First-principles data

We ran HSE06 on FrLiAm₂O₄ (Cmcm) and found that its theoretical band gap is 1.65 eV.

We ran PBEsol on HfTaMo2O8 (C2/m) and found that its formation energy is -2.49 eV/atom.

We ran r2SCAN on CrRhPt₂ (I4/mmm) and found that its unscreened plasma energy of free electrons is 5.01 eV, its least unscreened plasma energy over polarisations is 4.30 eV, its plasmonic quality −ε1/ε2 at 633 nm is 0.53, its sunlight absorbed by an opaque piece is 29 %, its daylight through a 10 nm film is 17 % and its width of hyperbolic range is 0.00 eV.

When Cs2Zr(PO4)2 (P-3m1) is calculated with HSE06, the theoretical least direct gap is 6.00 eV and the theoretical band gap with spin-orbit coupling is 5.98 eV.